Calculations on Zr on La's site in LaMg2NbN4 in Pmn21 (in the growth that favours it most) with r²SCAN with HSE06 band edges (remark: further charges may be stable) yield a formation energy (E_F = E_g/2) of 0.60 eV. Calculations on WAlGe in I4mm with DFT-r2SCAN yield a plasma energy of 3.74 eV, a square root of the mean-square Fermi velocity of 4.16 ×10⁵ m/s, a figure of merit ρ_0λ of 15.7 ×10⁻¹⁶ Ω m², a ħω_p,min of 2.77 eV, a plasma frequency along the direction where it is highest of 4.14 eV and a resistivity–mean free path product along the best axis of 12.9 ×10⁻¹⁶ Ω m². Calculations on gold(III) bromide in P-1 (at 1.5 GPa) with HSE06+D3 (remark: without LO-TO splitting) yield a highest phonon wavenumber at q = 0 (without LO–TO splitting) of 264 cm^-1. Calculations on BiTcO4F in C2/m with DFT-r2SCAN yield a net spin moment of 0.0 μB/atom. With DFT-HSE06, we obtain for the (C_{O}–Mg_{In}) defect complex in bixbyite indium(III) oxide (remark: C_O–Mg_In(+5) may not be converged; C_O(+6) may not be converged; the host may rearrange around Mg_In(+1)) an E_b (Fermi level at the host's own trapped hole's level, positive means attraction) of 2.52 eV. Calculations on Fe4CoGa in P4/mmm with DFT-r2SCAN yield a maximum atomic magnetic moment μ_max of 2.92 μ_B, a spontaneous magnetization of 1.99 T, an absolute spin polarisation at the Fermi level of 43 % and an energy advantage of parallel spin alignment over the best alternative arrangement of 8 meV per magnetic atom. With DFT-r2SCAN, we obtain for Cu5Al2 in Cccm a ρλ product along the least favorable axis of 9.88 ×10⁻¹⁶ Ω m². Calculations on NaIO3 in R3m with DFT-r2SCAN yield a theoretical density of 3.68 g/cm^3, a decomposition energy (negative if stable) of 94 meV per atom and a crystal binding energy relative to isolated atoms of 3.03 eV per atom. In experiments on NaIO3 (Pnma), the density is 4.28 g/cm³. With r²SCAN+DMFT at 600 K with a fixed double counting, we obtain for Fe6CoPt in Pm-3 (double counting: fixed, bands: r2scan, kelvin: 600) a magnetic-ion share of the DMFT DOS at the gap edge where that share is smaller (0 if gapless or if a wide band sets the gap) of 0.00 % and a DMFT average long-lived local moment per Fe atom of 1.96 μ_B. With DFT-r2SCAN, we obtain for FeB-type YPt in Pnma a volume per atom of 22 Å3/atom. With HSE12s, we obtain for neutral F_{i} in Hf4TaSe10 in P-3m1 (45-atom cell) a N(E) within ~0.4 eV of E_F of 0.182 states/eV per atom. Calculations on C4H4GaI3N2 in P-1 (at 2 GPa) with r²SCAN+D3(BJ) yield a minimum optical phonon frequency ω_min at the Γ point (imaginary modes negative) of 26.55 cm^-1.